Calculated properties

Q: What does DFT-r2SCAN give for recoil-free γ-ray resonance absorption by neptunium-237 in NpZn3P3 (space group P63/mmc)?
A: The Np Mössbauer shift δ (w.r.t. NpAl2) is 17 mm/s.

Task: estimate the DFT-HSE06 result for LiCaCl3 (space group R3c).
Answer: hole conductivity effective mass (directional harmonic mean) 1.323 m_e, polycrystalline shear modulus in the Voigt-Reuss-Hill approximation 12.45 GPa, VRH Young's modulus 31.67 GPa, C11 43.80 GPa, C12 18.87 GPa and C13 12.96 GPa

Q: What does DFT-r2SCAN give for Zr6IrBi2 (space group P-62m)?
A: The plasma energy ħω_p is 3.30 eV, the √⟨v_F²⟩ is 4.00 ×10⁵ m/s, the interconnect figure of merit ρλ is 18.4 ×10⁻¹⁶ Ω m², the smallest principal plasma frequency is 1.97 eV, the largest principal plasma frequency is 5.00 eV and the resistivity × MFP along the best axis is 8.26 ×10⁻¹⁶ Ω m².

Q: What does DFT (LDA) give for a (1 0 0)-oriented MgRh2Zn2 surface (space group P4/mbm) (3.4 Å thin film)?
A: The E_vac − EF is 4.58 eV.

Task: estimate the DFT-r2SCAN result for LiYTi2O6 (space group R3).
Answer: formation energy per atom -3.36 eV/atom

Task: estimate the r²SCAN with the coupling to phonons result for Ti3NiAl2O (space group Fd-3m).
Answer: Sommerfeld coefficient γ (r2SCAN, SOC-corrected where applicable) 12.33 mJ/(mol K²)

Q: What does r²SCAN+rVV10 give for CaSnSb2 (space group I4/mcm)?
A: The electric field gradient Vzz at Ca is 0.33 ×10²¹ V/m², the η of the EFG at Ca is 0.00, the absolute value of eQV_zz/h at the calcium nucleus is 0.330 MHz, the Ca NQR frequency ν_NQR (highest line) is 0.071 MHz, the electric field gradient Vzz at Sn is 1.35 ×10²¹ V/m² and the η of the EFG at Sn is 0.00.

Task: estimate the DFT-r2SCAN result for YbMnGe (space group Pnma).
Answer: plasma energy ħω_p 1.04 eV, √⟨v_F²⟩ 1.26 ×10⁵ m/s, interconnect figure of merit ρλ 63.0 ×10⁻¹⁶ Ω m², smallest principal plasma frequency 0.84 eV, largest principal plasma frequency 1.15 eV and resistivity × MFP along the best axis 48.3 ×10⁻¹⁶ Ω m²

Q: What does r²SCAN+rVV10 give for InSeF (space group C2/m)?
A: The effective hole mass parallel to b is 0.28 m_e, the hole effective mass at 16° from [101] is 1.9 m_e and the hole effective mass mh* at 22° from [001] is 10 m_e.

Q: What does DFT-HSE06 give for Ra2CrNbO6 (space group Fm-3m)?
A: The theoretical Eg is 3.65 eV.

Task: estimate the HSE06+SOC result for p-type conduction in Cd2TeSe (space group R3m).
Answer: maximum S²σ/τ at 300 K 3.6 ×10¹⁰ W/(m K² s), maximum S²σ/τ at 600 K 10 ×10¹⁰ W/(m K² s) and maximum S²σ/τ at 900 K 19 ×10¹⁰ W/(m K² s)

Task: estimate the DFT-r2SCAN result for Mn2PdNiSb2 (space group R3m) (+2% biaxial strain in the (0001) plane, other dimensions held).
Answer: electronic DOS in a window of about ±0.2 eV centered on the Fermi energy 0.315 states/eV per atom, degree of spin polarisation around EF 39.51 % and maximum local spin moment 4.098 μB

Q: What does r²SCAN+U give for Mg(VO)4(PO4)4 (space group P1)?
A: The formation energy relative to the convex hull is 34 meV atom⁻¹ and the ρ_calc is 3.37 g cm⁻³.

Task: estimate the DFT-r2SCAN result for Yb3Pt3TlPb2 (space group Amm2).
Answer: NN Pt–Pb separation 2.83 Å, NN Pt–Tl separation 2.86 Å and NN Yb–Pt separation 3.06 Å

Task: estimate the DFT-r2SCAN result for VWMoMn (space group F-43m).
Answer: theoretical Eg 0.00 eV

Task: estimate the DFT-r2SCAN result for ScSe2 (space group C2/m) (300 K).
Answer: lattice thermal conductivity κL in the a direction 4.8 W/m·K, b-axis lattice thermal conductivity 4.3 W/m·K and κ_lat (c axis) 5.4 W/m·K